formula & space group & system & method & remark & result \\
\hline
Ba3Sc2S6 & I4/mmm & electrons & HSE06+SOC & - & (S²σ/τ)_max at room temperature 4.9 ×10¹⁰ W/(m K² s); (S²σ/τ)_max at T = 600 K 9.6 ×10¹⁰ W/(m K² s); (S²σ/τ)_max at T = 900 K 14 ×10¹⁰ W/(m K² s) \\
Li6TeO6 & #148 & hole carriers & r²SCAN+SOC & The holes are so heavy that they may hop rather than move in bands, which the calculation assumes & (S²σ/τ)_max at room temperature 27 ×10¹⁰ W/(m K² s); (S²σ/τ)_max at T = 600 K 28 ×10¹⁰ W/(m K² s); (S²σ/τ)_max at T = 900 K 27 ×10¹⁰ W/(m K² s) \\
InS & #139 & electrons in the conduction band & r²SCAN+SOC & The undoped crystal's own electrons and holes change the coefficient by 10 μV/K or more up to 10¹⁹ per cm³ at 600 K and up to 10²⁰ at 900 K, and the second set's often at heavier doping and lower temperature too. Those values hang on the gap, and on giving electrons and holes the same relaxation time. r2SCAN usually makes a gap too narrow. HSE06 gives these bands a gap of 0.63 eV & (S²σ/τ)_max at room temperature 9.1 ×10¹⁰ W/(m K² s); (S²σ/τ)_max at T = 600 K 27 ×10¹⁰ W/(m K² s); (S²σ/τ)_max at T = 900 K 49 ×10¹⁰ W/(m K² s) \\
LiCaSb & #62 & hole carriers & r²SCAN+SOC & The undoped crystal's own electrons and holes change the coefficient by 10 μV/K or more up to 10¹⁸ per cm³ at 900 K, and the second set's often at heavier doping and lower temperature too. Those values hang on the gap, and on giving electrons and holes the same relaxation time. r2SCAN usually makes a gap too narrow. HSE06 gives these bands a gap of 1.06 eV & (S²σ/τ)_max at room temperature 2.9 ×10¹⁰ W/(m K² s); (S²σ/τ)_max at T = 600 K 9.8 ×10¹⁰ W/(m K² s); (S²σ/τ)_max at T = 900 K 18 ×10¹⁰ W/(m K² s) \\
hexagonal Na3Bi & #194 & electrons in the conduction band & r²SCAN+SOC & The undoped crystal's own electrons and holes change the coefficient by 10 μV/K or more up to 10¹⁸ per cm³ at 300 K, up to 10¹⁹ at 600 K and up to 10¹⁹ at 900 K, and the second set's often at heavier doping and lower temperature too. Those values hang on the gap, and on giving electrons and holes the same relaxation time. r2SCAN can close a real gap & (S²σ/τ)_max at T = 600 K 2.3 ×10¹⁰ W/(m K² s); (S²σ/τ)_max at T = 900 K 4.6 ×10¹⁰ W/(m K² s) \\
Ag5PS4Cl2 & #38 & hole carriers & r²SCAN+SOC & - & (S²σ/τ)_max at room temperature 15 ×10¹⁰ W/(m K² s); (S²σ/τ)_max at T = 600 K 30 ×10¹⁰ W/(m K² s); (S²σ/τ)_max at T = 900 K 40 ×10¹⁰ W/(m K² s) \\
Mg2Ti3O8 & #186 & hole carriers & HSE06+SOC & - & (S²σ/τ)_max at room temperature 26 ×10¹⁰ W/(m K² s); (S²σ/τ)_max at T = 600 K 29 ×10¹⁰ W/(m K² s); (S²σ/τ)_max at T = 900 K 29 ×10¹⁰ W/(m K² s) \\
PbBi6O4(PO4)4 & #2 & electrons in the conduction band & HSE06+SOC & - & (S²σ/τ)_max at room temperature 7.0 ×10¹⁰ W/(m K² s); (S²σ/τ)_max at T = 600 K 11 ×10¹⁰ W/(m K² s); (S²σ/τ)_max at T = 900 K 12 ×10¹⁰ W/(m K² s) \\